Simulation summary

With r²SCAN, we obtain for CaPdO3 in R-3 a unit cell volume (hexagonal axes) of 378.4 Å³ and a number of formula units Z of 6. With GGA-PBE, we obtain for GaNbO4 in I-4m2 a unit cell volume (Z = 2) of 153.2 Å³. Calculations on Be1 Hg2 Te3 in Cmc2_1 with r2SCAN+rVV10 yield a unit cell volume of 715.9 Å³ and a number of atoms in the cell of 24. Calculations on Ta1 Te3 in P2_1/m with r2SCAN+D3(BJ) yield a unit cell volume (Z = 4) of 439.8 Å³ and a volume per atom of 27.49 Å³.